| compound | symmetry | functional | r2SCAN gap with SOC [eV] |
|---|---|---|---|
| Sb2TeS5 | Cmcm | r2SCAN + SOC | 0.41 |